Calculated properties

Within DFT (r2SCAN), Au4GaSn5 (space group Immm, #71) is found to have a Sn 5s orbital occupancy per atom of 1.7, a centroid of the occupied Sn 5s PDOS (EF = 0) of -6.95 eV, a Sn 5p orbital occupancy per atom of 2.5 and a centroid of the occupied Sn 5p PDOS (EF = 0) of -3.23 eV.
Within DFT (r2SCAN), Ti3Nb2In3 (space group Immm) is found to have a Ti 3d orbital occupancy per atom of 2.9, a centroid of the occupied Ti 3d PDOS (EF = 0) of -1.59 eV, a Nb 4d orbital occupancy per atom of 4.3, a centroid of the occupied Nb 4d PDOS (EF = 0) of -1.81 eV, an In 5s orbital occupancy per atom of 1.1 and a centroid of the occupied In 5s PDOS (EF = 0) of -6.38 eV.
Within DFT (r2SCAN), Ni2FeGa (space group P4/mmm, #123) is found to have a Ga 4p orbital occupancy per atom of 2.7 and a centroid of the occupied Ga 4p PDOS (EF = 0) of -4.43 eV.
Within r2SCAN+rVV10, KMgInAs2 (space group C2/m, #12) is found to have a K 3p orbital occupancy per atom of 6.0, a band center ε_3p − E_VBM of occupied K states of -14.25 eV, an In 5s orbital occupancy per atom of 1.1, a band center ε_5s − E_VBM of occupied In states of -5.74 eV, an In 5p orbital occupancy per atom of 1.8 and an As 4s orbital occupancy per atom of 1.7.